- SnGeAs (space group R-3m): r2SCAN+rVV10 magnetic moment per formula unit 0.00 μB
- LaCuC2 (space group Amm2): r2SCAN+rVV10 total spin moment per formula unit 0.00 μB
- RbNiCl3 (space group P63/mmc): revPBE (remark: other calculations of this phase find no net moment) magnetic moment per formula unit 2.0 μB
- NH3S2O2 (space group Cm): r2SCAN+D4 net magnetic moment 0.00 μB per formula unit
- BaSrYNbO6 (space group F-43m): DFT (r2SCAN) magnetic moment 0.00 μB per formula unit
- LuMgRh4Bi2 (space group R-3m): DFT (r2SCAN) magnetic moment 1.86 μB per formula unit
- Ba4O2TeSe (space group P4mm): r2SCAN+rVV10 magnetic moment per formula unit 0.00 μB
- HfV2O (space group Cmmm): DFT-PBEsol total spin moment 0.28 μB per formula unit